Calculations on tetragonal WHfSi (space group #107) with AM05 yield a formation energy of -0.3 eV/atom.

Calculations on tetragonal Sr2Ca2Hg (space group #139) with r²SCAN yield a formation energy of -0.2 eV/atom.

Calculations on L12 ZrRh3 with r²SCAN yield a formation energy of -0.7 eV/atom.

Calculations on hexagonal ScAuGe (space group #194) with GGA-PBE yield a formation energy of -0.6 eV/atom.

With vdW-DF3-opt2, we obtain for NaLiS (space group P213) a formation energy of -1.2 eV/atom.

With r²SCAN, we obtain for rhombohedral Zr2Co3Os (space group #166) a formation energy of -0.3 eV/atom.

With HSE, we obtain for rhombohedral Mg3GaN3 (space group #160) a formation energy of -0.7 eV/atom.

Calculations on monoclinic TlSbS2 (space group #14) with r2SCAN+rVV10 yield a formation energy of -0.4 eV/atom.

Calculations on tetragonal SrBiSe2F (space group #129) with HSE06+D3 yield a formation energy of -1.9 eV/atom.

With r²SCAN, we obtain for cubic ThNiGe (space group #216) a formation energy of -0.8 eV/atom.

Calculations on orthorhombic CsAlAs2S5 (space group #20) with r2SCAN+rVV10 yield a formation energy of -0.8 eV/atom.

With r²SCAN, we obtain for monoclinic CrMoCl6 (space group #8) a formation energy of -1.4 eV/atom.